DFT results

We ran HSE06 hybrid DFT on F on O's site next to interstitial H in monoclinic ZrO2 in P21/c (remark: at or just beyond a band edge in HSE06) and found that its transition level (2−/0) above Ev is 5.29 eV and its transition level (2−/0) below Ec is -0.08 eV.
When CsPuCl14 in C2 is calculated with r2SCAN+rVV10, the on-site magnetic moment m_Pu is 3.12 μ_B.
We ran HSE06 hybrid DFT on LiScSe2 in R-3m and found that its computed smallest direct gap is 3.00 eV and its computed SOC-corrected band gap is 1.85 eV.
We ran HSE06 hybrid DFT on Pt4AgPdPb2 in I4/mmm and found that its computed band gap Eg is 0.00 eV.